{"compound": "a-Si–N (45 at.% Si and 55 at.% N, density 3.016 g/cm³)", "method": "r2SCAN+rVV10", "remark": "a learned potential made the glass", "phonon entropy at room temperature [k_B per atom]": 1.23, "zero-point vibrational energy [meV atom⁻¹]": 108}
{"compound": "amorphous In47Hf27Sn19W7 oxide", "method": "r2SCAN+rVV10", "remark": "a learned potential made the glass", "phonon entropy at room temperature [k_B per atom]": 2.57, "zero-point vibrational energy [meV atom⁻¹]": 65.2}
{"compound": "amorphous C78Si22 at 2.014 g/cm³", "method": "r2SCAN+rVV10", "remark": "a learned potential made the glass", "phonon entropy at room temperature [k_B per atom]": 1.143, "zero-point vibrational energy [meV atom⁻¹]": 131}
{"compound": "a-B0.51Al0.29Si0.2O1.6", "method": "r2SCAN+rVV10", "remark": "a learned potential made the glass", "phonon entropy at room temperature [k_B per atom]": 1.64, "zero-point vibrational energy [meV atom⁻¹]": 113}
{"compound": "a-SiBOxNy (Si:B = 75:25, O:N = 49:51)", "method": "r2SCAN+rVV10", "remark": "a learned potential made the glass", "phonon entropy at room temperature [k_B per atom]": 1.34, "zero-point vibrational energy [meV atom⁻¹]": 115}
{"compound": "amorphous Ti13Te87 oxide", "method": "r2SCAN+rVV10", "remark": "a learned potential made the glass", "phonon entropy at room temperature [k_B per atom]": 2.80, "zero-point vibrational energy [meV atom⁻¹]": 62.6}
{"compound": "a-Ta0.39La0.33Hf0.28O2.03", "method": "r2SCAN+rVV10", "remark": "a learned potential made the glass", "phonon entropy at room temperature [k_B per atom]": 2.67, "zero-point vibrational energy [meV atom⁻¹]": 64.4}
{"compound": "amorphous C60H40 at 2.391 g/cm³", "method": "r2SCAN+rVV10", "remark": "a learned potential made the glass; the glass is under strong stress", "phonon entropy at room temperature [k_B per atom]": 0.422, "zero-point vibrational energy [meV atom⁻¹]": 237}